DFT results

compound & symmetry & functional & unit cell volume [Å³] & number of formula units Z & volume per atom [Å³] \\
\hline
ScNi$_{4}$As$_{2}$ & P4$_{2}$/mnm & MACE-MPA-0 (machine-learned potential) & 190.5 & 2 & 13.61 \\